Simulation summary

r2SCAN+rVV10 run on TlGaZrCl6 (P-31c) finished: average QTAIM atomic volume of Tl = 32.7 Å3, average QTAIM atomic volume of Ga = 23.4 Å3, average QTAIM atomic volume of Zr = 11.8 Å3, average QTAIM atomic volume of Cl = 33.4 Å3
r2SCAN with HSE06 band edges run on Mg3Nb2O8 (Cmce), Nb interstitial finished: number of unpaired electrons (q = +5) = 0.00, number of unpaired electrons (q = +4) = 1, number of unpaired electrons (q = +3) = 0.00, number of unpaired electrons (q = +2) = 1, number of unpaired electrons (q = +1) = 0.00, number of unpaired electrons (q = 0) = 1
DFT-HSE06 run on Ga3AlN4 (Pm), (001) face, top layer GaN, then AlN, from the bulk band edges finished: surface ionization energy = 6.35 eV
r2SCAN+rVV10 run on BaAsS3 (P21/c), at 600 K finished: median MFP of heat-carrying phonons = 18 nm, median group velocity v_g of the heat carriers = 1.9 km s⁻¹, median phonon lifetime (heat-carrying modes) = 8.3 ps
r2SCAN+rVV10 run on amorphous Hf79Ta21 oxide (remark: a learned potential made the glass) finished: mass per unit volume = 8.93 g/cm³
r2SCAN+U run on NaNi(SO4)F·2H2O (P21/m) finished: ΔE to next VB (same spin) = 0.03 eV
r2SCAN+rVV10 with HSE06 band edges run on RbCaF3(100)/KHgF3(100) interface, fit 2 finished: hole barrier from RbCaF3 into KHgF3 = -2.44 eV, electron barrier from KHgF3 into RbCaF3 = 4.11 eV
DFT-r2SCAN run on ullmannite-type PdSbS, (100) face, top layer SbS, then Pd finished: scalar surface stress ½ Tr f (positive if tensile) = 2.0 N/m
DFT-r2SCAN run on Pt6CuGa (Fm-3m) finished: Δ_SC = 0.43 meV, relative spread of the superconducting gap = 58 %, London magnetic penetration depth = 53 nm, ξ = 97 nm, electronic specific heat coefficient γ including electron-phonon enhancement = 36 mJ/(K² mol of formula units), N(E_F) for both spins = 1.13 per eV per atom
r2SCAN+U run on RbNpCl6 (P-31c) finished: energy above the convex hull = 29 meV/atom, theoretical density = 3.24 g/cm³
DFT-r2SCAN run on Sr5Cu2Zn (I4/mcm) finished: single-crystal elastic constant C11 = 36.7 GPa, single-crystal elastic constant C12 = 16.6 GPa, single-crystal elastic constant C13 = 16.5 GPa, single-crystal elastic constant C33 = 34.6 GPa, single-crystal elastic constant C44 = 12.3 GPa, single-crystal elastic constant C66 = 13.6 GPa
r2SCAN+rVV10 with HSE06 band edges run on Au(111) on YPO4(110) (remark: this method failed a lab check: a barrier's change between two metals on one substrate) finished: E_c − E_F at the interface = 3.86 eV, E_F − E_v at the interface = 4.01 eV
r2SCAN+rVV10 run on Ag2HgGeSe2S2 (Fmm2) finished: number of electrons in occupied 4d states per Ag atom = 9.8, silver 4d band centre (filled states only, valence band top at zero) = -3.37 eV, number of electrons in occupied 5d states per Hg atom = 10, mercury 5d band centre (filled states only, valence band top at zero) = -6.90 eV, number of electrons in occupied 4s states per Ge atom = 1.3, germanium 4s band centre (filled states only, valence band top at zero) = -10.41 eV
DFT-r2SCAN run on Pb5C3Ge2 (I-4m2) finished: lowest zone-center optical phonon frequency (negative if imaginary) = 22.87 cm-1
PBEsol+U run on FeTaO4 (I-4m2), (001) biaxial strain, ε = -1.2% finished: net magnetization = 0.00 μ_B/atom
DFT-r2SCAN run on amorphous Si35H29C24N12 at 2.510 g/cm³ (remark: a learned potential made the glass) finished: static k value = 7.926